KTaO₄H₂ (P31m) by r²SCAN → magnetic moment per formula unit 0.00 μB